formula; symmetry; method; formation energy per atom [eV per atom]
Ca4CdO5; C2/m, #12; DFT (r2SCAN); -2.8
Y3Au2In; P4/mmm, #123; MS-B86bl; -0.8
TiNbVSn; F-43m; DFT (r2SCAN); -0.3
CsBaPO4; Pnma, #62; DFT (r2SCAN); -2.9